| Formula | Symmetry | Case | Theory | Remark | (PF/τ)_max (300 K) [×10¹⁰ W/(m K² s)] | (PF/τ)_max (600 K) [×10¹⁰ W/(m K² s)] | (PF/τ)_max (900 K) [×10¹⁰ W/(m K² s)] |
|---|---|---|---|---|---|---|---|
| Rb₄H₄Te₂O₁₀·10H₂O | P1̄ | mobile holes (h⁺) | HSE06 + SOC | The holes are so heavy that they may hop rather than move in bands, which the calculation assumes | 0.88 | 0.93 | 1.1 |
| SnB2O3F2 | P31m | electrons | r²SCAN + SOC | - | 14 | 33 | 45 |